Simulation summary

* Al3MgPt4 (Pmma): r²SCAN total DOS at the Fermi energy calculated with SOC 0.25 per eV per atom, spin-orbit-corrected cohesive energy E_coh 5.10 eV atom⁻¹
* PPtSe2Y4 (P2/m): r²SCAN total DOS at the Fermi energy calculated with SOC 0.59 per eV per atom
* Bi2Hf2Ti3 (C2/m): r²SCAN total DOS at the Fermi energy calculated with SOC 0.50 per eV per atom
* Sr5Pt2Au2 (Cmce): r²SCAN total DOS at the Fermi energy calculated with SOC 0.49 per eV per atom
* La4AsTe2Se (P2/m): r2SCAN+rVV10 total DOS at the Fermi energy calculated with SOC 0.47 per eV per atom
* Bi5Mg2Rh (Cmcm): r2SCAN+rVV10 total DOS at the Fermi energy calculated with SOC 0.47 per eV per atom
* Ca3PdAu3 (C2/m): r²SCAN total DOS at the Fermi energy calculated with SOC 0.36 per eV per atom
* Hf5Al3N (P63/mcm): r²SCAN total DOS at the Fermi energy calculated with SOC 0.57 per eV per atom, spin-orbit-corrected cohesive energy E_coh 5.82 eV atom⁻¹
* As3W2 (C2/m): r²SCAN total DOS at the Fermi energy calculated with SOC 0.34 per eV per atom
* MnPd3Pt12 (P4/mmm): r²SCAN total DOS at the Fermi energy calculated with SOC 1.40 per eV per atom
* Au3In2Ge (Cmc21): r²SCAN total DOS at the Fermi energy calculated with SOC 0.37 per eV per atom
* Pt2Sn (I4/mmm): r²SCAN total DOS at the Fermi energy calculated with SOC 0.34 per eV per atom
* Cu5GeSn (P4/mmm): r²SCAN total DOS at the Fermi energy calculated with SOC 0.28 per eV per atom
* WMo2 (Fmmm): r²SCAN total DOS at the Fermi energy calculated with SOC 0.47 per eV per atom
* NbTaTi2 (F-43m): r²SCAN total DOS at the Fermi energy calculated with SOC 1.23 per eV per atom, spin-orbit-corrected cohesive energy E_coh 5.75 eV atom⁻¹
* BiCLa4Te (Cmcm): r2SCAN+rVV10 total DOS at the Fermi energy calculated with SOC 0.59 per eV per atom
* Au6LaSr2 (P6/mmm): r²SCAN total DOS at the Fermi energy calculated with SOC 0.49 per eV per atom
* GaPtSr2 (P2_1/m): r²SCAN total DOS at the Fermi energy calculated with SOC 0.57 per eV per atom
* MnSb2Ti4 (I4/mcm): r²SCAN total DOS at the Fermi energy calculated with SOC 0.41 per eV per atom
* Fe3Pd12Pt (P4/mmm): r²SCAN total DOS at the Fermi energy calculated with SOC 0.73 per eV per atom
* BiPt5Zn (P4/mmm): r²SCAN total DOS at the Fermi energy calculated with SOC 0.51 per eV per atom
* Al9Ba2Ir3 (Cmcm): r²SCAN total DOS at the Fermi energy calculated with SOC 0.27 per eV per atom
* Nb14TaZn (P4/mmm): r²SCAN total DOS at the Fermi energy calculated with SOC 1.11 per eV per atom, spin-orbit-corrected cohesive energy E_coh 6.12 eV atom⁻¹
* Sr2IrPd3Sn4 (P-4m2): r²SCAN total DOS at the Fermi energy calculated with SOC 0.51 per eV per atom